Calculated properties

| crystal | symmetry | functional | remark | mixing enthalpy with respect to R3m TaSe2 and R3m TaS2 [meV per atom] |
|---|---|---|---|---|
| TaSeS | Pm | PET-MAD-S 1.6 (machine-learned potential) | doubtful: it includes the strain energy of another functional's geometry | -1.070 |